Simulation summary

PET-OMAD-S (machine-learned potential) predicts that Pb2SSe (P4/nmm) has a cell volume V of 216.8 Å³ and a number of formula units Z of 2.

PBEsol predicts that CoNi (P4/nmm) has a volume of the unit cell (Z = 2) of 41.41 Å³.

r2SCAN predicts that Mo2N (P63/mmc) has a volume of the unit cell of 72.12 Å³, a number of atoms in the cell of 6 and a volume per atom of 12.02 Å³.

PBEsol gives BaSnO3 (R-3c) a unit-cell volume (hexagonal axes, 30 atoms) of 420.2 Å³.

PBEsol+D3(BJ) predicts that PbCd5S6 (R3) has a volume of the unit cell (hexagonal axes, Z = 3) of 919.9 Å³ and a volume per atom of 25.55 Å³.

r2SCAN predicts that Sr2ThMn2As4 (R-3m) has a unit cell volume (hexagonal axes, 27 atoms) of 705.2 Å³ and a volume per atom of 26.12 Å³.

vdW-DF3-opt2 predicts that Ti2Al (P63/mmc) has a volume of the conventional unit cell (6 atoms) of 97.51 Å³.

r2SCAN predicts that Mg2CdO3 (P4/nmm) has a unit-cell volume of 129.9 Å³ and a number of atoms in the cell of 12.

HSE06 predicts that RhSi (P21/c) has a volume of the unit cell (Z = 4) of 103.6 Å³ and a volume per atom of 12.95 Å³.

PET-OMat-S (machine-learned potential) predicts that SrCaMg4Ag2 (Pmm2) has a cell volume V of 211.3 Å³ and a number of formula units Z of 1.

PBEsol predicts that SnPb2SSe2 (P-3m1) has a volume of the unit cell (6 atoms) of 160.8 Å³.

PBE+D3(BJ) predicts that Bi2Te2Se (R3m) has a conventional cell volume (hexagonal axes, Z = 3) of 474.6 Å³.

PET-MAD-S 1.6 (machine-learned potential) gives CdZnSe2 (P3m1) a volume of the unit cell (4 atoms) of 102.8 Å³.

PBEsol gives Cd2N (Pbcn) a volume of the conventional unit cell (Z = 4) of 198.0 Å³.

LAK gives RbKO (F-43m) a cell volume V (12 atoms) of 287.6 Å³ and a volume per atom of 23.97 Å³.

PBEsol predicts that Li4Sr4Bi3Sb (I4mm) has a unit cell volume of 673.8 Å³, a number of formula units Z of 2 and a volume per atom of 28.08 Å³.

r²SCAN+rVV10 gives ThSiTe (I4/mmm) a unit cell volume (12 atoms) of 318.7 Å³.

rev-vdW-DF2 gives La2GeCl2 (R-3m) a volume of the unit cell (hexagonal axes, 15 atoms) of 455.3 Å³.

HSE06 gives Al4SnC4 (P63mc) a unit cell volume (18 atoms) of 223.6 Å³.

PBEsol predicts that MgCd2Zn2O5 (I-4m2) has a cell volume V (20 atoms) of 269.4 Å³ and a volume per atom of 13.47 Å³.

PBE predicts that Fe4O5 (Cmcm) (remark: not the ground state) has a volume of the conventional unit cell (Z = 4) of 364.8 Å³.

r2SCAN gives Mn2Co4InSn (R-3m) a cell volume V (hexagonal axes) of 318.0 Å³, a number of formula units Z of 3 and a volume per atom of 13.25 Å³.

r2SCAN gives NdMnSbO (P4/nmm) a unit-cell volume (Z = 2) of 167.4 Å³.

r²SCAN+D4 gives trigonal PtBi2 (P31m) a cell volume V of 235.5 Å³, a number of atoms in the cell of 9 and a volume per atom of 26.17 Å³.

r2SCAN gives Au2Ta12N11 (P63/mmc) a unit cell volume of 577.5 Å³ and a number of formula units Z of 2.

r2SCAN predicts that NbAu2 (I4/mmm) has a volume of the conventional unit cell of 104.8 Å³ and a number of atoms in the cell of 6.

optB86b-vdW gives Ta5Rh (P4/mmm) a volume of the unit cell of 103.3 Å³, a number of formula units Z of 1 and a volume per atom of 17.21 Å³.

r²SCAN+D4 gives VSe4I (C2/c) a unit cell volume (Z = 4) of 675.4 Å³.

AM05 predicts that W (P6/mmm) has a unit-cell volume of 48.06 Å³ and a number of atoms in the cell of 3.

PET-OMat-S (machine-learned potential) predicts that SnSiO4 (I-4) has a volume of the unit cell of 221.3 Å³, a number of formula units Z of 2 and a volume per atom of 18.44 Å³.

PBE predicts that Hf2IrGe (Pmmn) has a volume of the unit cell (8 atoms) of 148.8 Å³.

rVV10 predicts that NbGeTe4 (Cmc2_1) has a volume of the conventional unit cell of 704.0 Å³ and a number of formula units Z of 4.